DFT results

| formula | symmetry | functional | cell volume [Å³] | number of formula units Z | volume per atom [Å³] |
|---|---|---|---|---|---|
| Mg4O18Si7 | Cccm | DFT-r2SCAN | 1531 | 4 | 13.20 |